Crystal  Space group  System  Method  Remark  Result
NiP2O7  P-1  -  r²SCAN+U shifted to the HSE06 gap  -  calculated energy difference ΔE (absorption onset minus band gap) 0.14 eV; photon energy hν at the 10 per micron onset of direct absorption 2.32 eV; absorption coefficient at 589 nm from direct transitions 0.31 per μm; ideal PCE at 0.5 μm absorber thickness (direct transitions only) 18.6 %
Cu₂InAlO₄  P2/m  +0.5% (100) biaxial strain  SevenNet-l3i5 (machine-learned potential)  -  E_strained − E_unstrained 0.394 meV atom⁻¹; average in-plane normal stress (+ tensile, − compressive) 1.052 GPa
NaBa₄Sb₃O₁₂  Im-3m  Si_{Sb}, under the most favorable growth conditions for the defect  r²SCAN with HSE06 band edges  further charges may be stable  formation energy (EF = Eg/2) 1.95 eV
chalcopyrite ZnSnP2  I-42d  P on Zn's site  DD-RSH-CAM  -  (0/-) CTL above the VBM 1.42 eV; (0/-) CTL below the CBM 0.33 eV
Ta5Se8  C2/m  -  r2SCAN meta-GGA  -  calculated SOC-corrected band gap 0.00 eV
C₁₃H₁₃CuKN₂O₃S  P-1  -  r²SCAN+rVV10  -  second-order elastic constant C45 -2.0 GPa; second-order elastic constant C46 0.0 GPa; second-order elastic constant C56 0.4 GPa
Ag2GeS3  Cm  Rh substituting for Ge, 1 in 6  r2SCAN meta-GGA  -  unit-cell parameter a 6.923 Å; lattice constant b 11.82 Å; lattice parameter c 6.515 Å; average distance from the dopant site to its 4 nearest neighbors 2.256 Å; relative change in volume per atom -0.707 %
Tl₂CdGeTe₄  I-42m  -  r²SCAN+rVV10  -  ΔEf -0.33 eV per atom